Calculated properties

compound	space group	method	remark	result
Cu2ZnSiTe4	I-4	DFT-HSE06	-	magnetic moment per formula unit 0.00 μB
Ta5Co	C2/m	DFT-r2SCAN	the magnetic order is undecided	total spin moment 0.00 μB/formula unit
Ir3CoSi2	Pmc21	DFT-r2SCAN	other calculations of this phase find no net moment	total magnetic moment per formula unit 1.22 μB
K2SrSi2O6	C2/m	DFT-r2SCAN	-	magnetic moment 0.00 μB/formula unit